| formula | symmetry | system | method | remark | result | measured |
|---|---|---|---|---|---|---|
| YLuSc<sub>2</sub>O<sub>6</sub> | R3, No. 146 | - | TM | - | computed widest gap near the Fermi level 4.447 eV; computed gap between filled and empty levels 4.447 eV | - |
| HfSiO<sub>4</sub> | I4<sub>1</sub>/amd, No. 141 | Cd substituting for Si, 1 in 6 | HSE | - | computed widest gap near the Fermi level 3.651 eV; computed gap between filled and empty levels 2.290 eV; net spin moment of the cell 2 μB; largest spin moment on one atom 0.485 μB | undoped HfSiO4 (amorphous): band gap 6.0 eV |
| AlBrI<sub>2</sub> | Cm, No. 8 | - | HSE06+D3 | - | computed widest gap near the Fermi level 3.333 eV; computed gap between filled and empty levels 3.333 eV | - |
| BeZn<sub>8</sub>Te<sub>9</sub> | R3m, No. 160 | far pair | GGA-PBEsol | - | computed widest gap near the Fermi level 1.487 eV; computed gap between filled and empty levels 1.487 eV | - |
| MgHgZn2Te4 | P3m1 | neutral Te vacancy (next to 3 Hg and 1 Zn), 32-atom cell | HSE | - | computed widest gap near the Fermi level 0.735 eV; computed gap between filled and empty levels 0.735 eV | - |
| MgAl<sub>2</sub>O<sub>4</sub> spinel | - | Pd substituting for Al, 1 in 16 | BLYP | doubtful | computed widest gap near the Fermi level 2.143 eV | - |
| NaBaIrH<sub>6</sub> | F-43m, No. 216 | Cd substituting for Ir, 1 in 4 | GGA-PBEsol | - | computed widest gap near the Fermi level 1.713 eV; computed gap between filled and empty levels 0.000 eV | - |
| HgWO<sub>4</sub> | C2/c, No. 15 | - | HISS+SOC | - | computed widest gap near the Fermi level 4.438 eV; computed gap between filled and empty levels 4.438 eV | - |